DFT results

Formula, Space group, Functional, Result
monoclinic TlSbSe, Cm, rev-vdW-DF2, unit cell volume (Z = 4) 386.2 Å³; volume per atom 32.18 Å³
triclinic Pd3Pt5In4, P-1, GGA-PBEsol, unit cell volume (Z = 1) 195.6 Å³
orthorhombic ZnHfO3, Pnma, GGA-PBEsol, unit cell volume 223.0 Å³; number of formula units Z 4
triclinic Sr4W3O13, P-1, HSE, unit cell volume (Z = 4) 1252 Å³